DFT (LDA) gives rhombohedral Bi2Se3 (R-3m) a conventional cell volume (hexagonal axes) of 408.7 Å³ and a number of formula units Z of 3.
DFT-PBEsol predicts that PbZn3Se2Te2 (#8) has a cell volume (16 atoms) of 442.4 Å³.